DFT results

Task: estimate the a learned potential, harmonic, at constant volume, without any electrons' part, on a structure that the potential relaxed and DFT didn't result for Ca<sub>2</sub>LiN<sub>2</sub>Ni (#47).
Answer: harmonic phonon heat capacity at 298 K calculated with a machine-learned potential 119.4 J/(mol K)

Q: What does r2SCAN give for Bi<sub>2</sub>CaPd<sub>7</sub> (#139)?
A: The ΔE<sub>hull</sub> is 64 meV per atom, the cohesive energy is 3.87 eV/atom, the Fermi-level density of states is 0.23 per eV per atom, the bare electronic specific heat coefficient γ is 5.5 mJ/(mol K²), the ρ is 10.37 g cm⁻³ and the energy of formation including the spin-orbit interaction is -0.299 eV/atom.